{"formula": "Cd1 Mg2 Se3", "sg": "C2/m", "xc": "PET-MAD-S 1.6 (machine-learned potential)", "volume of the unit cell (24 atoms) [Å³]": 513.3}
{"formula": "Pd3 Ti1", "sg": "I4/mmm", "xc": "GGA-PBEsol", "unit cell volume (16 atoms) [Å³]": 231.8}
{"formula": "Ga1 P1 S1 Se3", "sg": "P1", "xc": "PET-OMAD-S (machine-learned potential)", "volume of the unit cell (Z = 1) [Å³]": 146.5}
{"formula": "Ag1 Al1 Se2 Si1 Te2", "sg": "P1", "xc": "PET-OMAD-S (machine-learned potential)", "conventional cell volume (Z = 3) [Å³]": 571.7, "volume per atom [Å³]": 27.22}
{"formula": "Al1 Rh3", "sg": "Pmmn", "xc": "GGA-PBEsol", "unit-cell volume (8 atoms) [Å³]": 109.3}
{"formula": "MgIn2S4", "sg": "Imma", "xc": "optB88-vdW", "cell volume [Å³]": 633.9, "number of formula units Z": 4}
{"formula": "La4 N4 Ni1", "sg": "I4/mmm", "xc": "r²SCAN", "unit-cell volume [Å³]": 319.7, "number of atoms in the cell": 18}
{"formula": "alpha-B₂O₃", "sg": "P3₁21", "xc": "r²SCAN", "conventional cell volume [Å³]": 136.7, "number of atoms in the cell": 15}
{"formula": "C1 N3 Ti2 W2", "sg": "Pmm2", "xc": "HSE", "unit-cell volume (8 atoms) [Å³]": 79.78}
{"formula": "Hg1 Mg6 Se3 Te4", "sg": "R3m", "xc": "HSE", "volume of the unit cell (hexagonal axes) [Å³]": 1292, "number of formula units Z": 3}
{"formula": "Sr6Hg4SnGe3", "sg": "C2", "xc": "PET-MAD-S 1.6 (machine-learned potential)", "unit-cell volume (28 atoms) [Å³]": 850.3}
{"formula": "Cu2 O1 Zr3", "sg": "P4₁32", "xc": "r2SCAN+rVV10", "conventional cell volume [Å³]": 367.4, "number of atoms in the cell": 24}